{"compound": "Ba7SrPb4Ti4O24", "space_group": "P-43m", "method": "r²SCAN", "conventional cell volume [Å³]": 561.6, "number of atoms in the cell": 40}
{"compound": "TiPd2", "space_group": "Immm", "method": "r²SCAN", "conventional cell volume (Z = 2) [Å³]": 91.05}